{"formula": "Li2TlIO6", "sg": "R3", "xc": "r2SCAN", "VB1–VB2 splitting [eV]": 0.06}
{"formula": "Cs2MnGaH6", "sg": "P-3m1", "xc": "r2SCAN", "VB1–VB2 splitting [eV]": 0.00}
{"formula": "C6H5Cl2N", "sg": "P21/c", "xc": "r²SCAN+rVV10", "VB1–VB2 splitting [eV]": 0.00}
{"formula": "KMoO2(AsO4)", "sg": "Pnma", "xc": "r2SCAN", "VB1–VB2 splitting [eV]": 0.00}
{"formula": "Y3ScTe6", "sg": "R-3", "xc": "r²SCAN+rVV10", "VB1–VB2 splitting [eV]": 0.00}
{"formula": "BaCa2MgCl8", "sg": "P2/m", "xc": "r²SCAN+rVV10", "VB1–VB2 splitting [eV]": 0.00}
{"formula": "CaSnTeO6", "sg": "P-31c", "xc": "r2SCAN", "VB1–VB2 splitting [eV]": 0.00}
{"formula": "Hg2SeBrCl", "sg": "C2/m", "xc": "r²SCAN+rVV10", "VB1–VB2 splitting [eV]": 0.09}
{"formula": "LiCaPaF8", "sg": "I-4", "xc": "r2SCAN", "VB1–VB2 splitting [eV]": 0.13}
{"formula": "Ba3CaTi2O8", "sg": "P-3m1", "xc": "r2SCAN", "VB1–VB2 splitting [eV]": 0.00}
{"formula": "C10H8O4", "sg": "P-1", "xc": "r²SCAN+rVV10", "VB1–VB2 splitting [eV]": 0.00}
{"formula": "LiGa4I5", "sg": "I4", "xc": "r²SCAN+rVV10", "VB1–VB2 splitting [eV]": 0.23}